DFT results

## As2Sr3 in Pnma
r2SCAN + SOC results
remark: The undoped crystal's own electrons and holes change the coefficient by 10 μV/K or more up to 10¹⁸ per cm³ at 900 K, and the second set's often at heavier doping and lower temperature too. Those values hang on the gap, and on giving electrons and holes the same relaxation time. r2SCAN usually makes a gap too narrow
undoped conductivity over relaxation time (a, 600 K): 2.7e-05 ×10¹⁸ per Ω m s
undoped conductivity over relaxation time (a, 900 K): 0.0028 ×10¹⁸ per Ω m s
undoped conductivity over relaxation time (b, 600 K): 4e-05 ×10¹⁸ per Ω m s
undoped conductivity over relaxation time (b, 900 K): 0.0042 ×10¹⁸ per Ω m s
undoped conductivity over relaxation time (c, 600 K): 1.3e-05 ×10¹⁸ per Ω m s